DFT results

At the r2SCAN+rVV10 level, NiPu<sub>2</sub>Sb<sub>4</sub> (P-4m2, No. 115) shows a total spin moment of 0.00 μB/formula unit. According to RPBE+U, Ni<sub>2</sub>PrSi<sub>2</sub> (I4/mmm, No. 139) (remark: doubtful: the cell isn't fully relaxed; other calculations of this phase find no net moment) has a total spin moment of 2.18 μB/formula unit. According to DFT (r2SCAN), Ni<sub>3</sub>Pd<sub>3</sub>Co<sub>2</sub> (Pm, No. 6) (remark: another spin order may be lower) has a magnetic moment of 7.16 μB/formula unit. At the DFT (r2SCAN) level, Sn<sub>3</sub>AgSr<sub>3</sub> (C2/m, No. 12) shows a magnetic moment of 0.00 μB/formula unit.